Calculated properties

## B₂Te₂O₉ (P2/c)
DFT-HSE06 results
cell volume V (26 atoms): 369.2 Å³
volume per atom: 14.20 Å³

## Ga₃AlP₃As (R3m)
DFT-PBEsol results
unit-cell volume (hexagonal axes, 24 atoms): 498.9 Å³